Within r2SCAN meta-GGA, the (10$\bar{1}$) monoclinic Sr$_{3}$La$_{2}$O$_{6}$ surface (space group C2/m) is found to have a γ$_{surf}$ of 0.55 J m⁻².
the (10$\bar{1}$2) hexagonal MgNi$_{3}$O$_{7}$ surface (space group P6$_{3}$) (nonmagnetic calculation) was studied in r2SCAN meta-GGA (remark: may be polar), where its γ$_{surf}$ equals 1.41 J m⁻².
Within r2SCAN meta-GGA, the (001) monoclinic NaCrTiO$_{4}$ surface (space group P2$_{1}$/m) (alternative termination) (remark: may be polar) is found to have a γ$_{surf}$ of 1.24 J m⁻².
Within r2SCAN meta-GGA, the (110) tetragonal GdPtSi surface (space group I4$_{1}$md) (d$_{slab}$ = 11.6 Å) (remark: doubtful: it includes the strain energy of another functional's geometry) is found to have a γ$_{surf}$ of 1.37 J m⁻².
The (310) surface of Ti3Ge (space group I-4) was studied in r2SCAN meta-GGA, where its γ$_{surf}$ equals 1.91 J m⁻².
the (10$\bar{1}$1) rhombohedral Sc$_{3}$Rh$_{4}$Cu surface (space group R$\bar{3}$m) (terminated by a half-occupied layer of Cu, with Rh beneath) was studied in r2SCAN meta-GGA, where its γ$_{surf}$ equals 2.01 J m⁻².
Within r2SCAN+rVV10, the (100) tetragonal HgZnTe$_{2}$ surface (space group P$\bar{4}$m2) is found to have a γ$_{surf}$ of 0.34 J m⁻².
Within r2SCAN+U+rVV10, the (1-11) surface of BiNiO(AsO4) (space group P-1) is found to have a γ$_{surf}$ of 0.86 J m⁻².
Within r2SCAN meta-GGA, the (310) cubic Y$_{3}$InBi$_{4}$ surface (space group Pm$\bar{3}$m) is found to have a γ$_{surf}$ of 0.59 J m⁻².
the (0001) AlB2-type U$_{2}$Ti surface was studied in r2SCAN meta-GGA, where its γ$_{surf}$ equals 2.32 J m⁻².
the (100) monoclinic Pd$_{8}$Au$_{2}$Al surface (space group C2/m) was studied in r2SCAN meta-GGA, where its γ$_{surf}$ equals 1.55 J m⁻².
Within r2SCAN meta-GGA, the (110) tetragonal LiCuIn$_{4}$ surface (space group I422) is found to have a γ$_{surf}$ of 0.52 J m⁻².
Within r2SCAN meta-GGA, the (13$\bar{1}$) monoclinic SrSc$_{2}$F$_{8}$ surface (space group C2/m) is found to have a γ$_{surf}$ of 0.60 J m⁻².
the (310) cubic In$_{3}$GaBi$_{4}$ surface (space group P$\bar{4}$3m) was studied in r2SCAN+rVV10, where its γ$_{surf}$ equals 0.50 J m⁻².
the (110) cubic MnRh$_{2}$Ga surface (space group Fm$\bar{3}$m) (d$_{slab}$ = 8.4 Å) was studied in r2SCAN+rVV10, where its γ$_{surf}$ equals 2.29 J m⁻².
the (110) anti-rutile dititanium nitride surface was studied in r2SCAN meta-GGA, where its γ$_{surf}$ equals 2.52 J m⁻².
Within r2SCAN+rVV10, the (1$\bar{2}$2) triclinic ZrGe$_{8}$Si$_{3}$Se$_{24}$ surface (space group P1) (remark: may be polar) is found to have a γ$_{surf}$ of 0.57 J m⁻².
the (110) monoclinic Li$_{3}$Zn$_{2}$SbO$_{6}$ surface (space group C2/m) was studied in r2SCAN meta-GGA, where its γ$_{surf}$ equals 0.98 J m⁻².
the (010) orthorhombic Tb$_{2}$Ni$_{2}$In surface (space group Cmmm) (terminated by a half-occupied layer of In, with Tb beneath) was studied in r2SCAN meta-GGA, where its γ$_{surf}$ equals 1.34 J m⁻².
Within r2SCAN+D3(BJ)-ATM, the (100) surface of Pd8SnAs2 (space group P-1) (4.5 Å film) is found to have a γ$_{surf}$ of 1.41 J m⁻².
Within r2SCAN meta-GGA, the (211) surface of YAu3Ga2 (space group Pnma) is found to have a γ$_{surf}$ of 1.01 J m⁻².
the (111) half-Heusler NbCoSb surface was studied in r2SCAN+rVV10, where its γ$_{surf}$ equals 1.43 J m⁻².
The (001) surface of Au6Ag5Ge (space group Immm) (18.3 Å film) was studied in r2SCAN meta-GGA, where its γ$_{surf}$ equals 1.04 J m⁻².
the (101) tetragonal Sc$_{4}$ZrRh$_{5}$ surface (space group P4/mmm) (d$_{slab}$ = 12.4 Å) was studied in r2SCAN+SOC (remark: doubtful: it includes the strain energy of another functional's geometry), where its γ$_{surf}$ equals 2.14 J m⁻².
Within r2SCAN+rVV10, the (010) orthorhombic BaYCuTe$_{3}$ surface (space group Cmcm) is found to have a γ$_{surf}$ of 0.61 J m⁻².
the (10$\bar{1}$) monoclinic Pd$_{2}$GaGe surface (space group P2$_{1}$/m) was studied in r2SCAN meta-GGA, where its γ$_{surf}$ equals 1.26 J m⁻².
Within r2SCAN meta-GGA, the (01-12) surface of ZrNb3C4 (space group R-3m) (ending in half a plane of C over half a plane of Nb, half a plane of C and ZrNb) is found to have a γ$_{surf}$ of 2.74 J m⁻².
the (100) tetragonal LaCu$_{2}$GaSn surface (space group P4/nmm) (d$_{slab}$ = 10.9 Å) was studied in PBEsol+D3(BJ) (remark: doubtful: it includes the strain energy of another functional's geometry), where its γ$_{surf}$ equals 1.83 J m⁻².
Within DFT-LDA, the (100) tetragonal PdNiAu$_{6}$ surface (space group I4/mmm) (d$_{slab}$ = 10.1 Å) (remark: doubtful: it includes the strain energy of another functional's geometry) is found to have a γ$_{surf}$ of 1.91 J m⁻².
The (001) surface of La3YSi4O13 (space group P-1) was studied in r2SCAN meta-GGA, where its γ$_{surf}$ equals 0.83 J m⁻².
Within r2SCAN meta-GGA, the (100) cubic Mg$_{3}$Ru$_{2}$ surface (space group P4$_{1}$32) (Mg-terminated, with Ru beneath) is found to have a γ$_{surf}$ of 1.51 J m⁻².
The (11-20) surface of Y2NiAs2 (space group P63/mmc) (6.1 Å film) was studied in GGA-PBEsol, where its γ$_{surf}$ equals 1.58 J m⁻².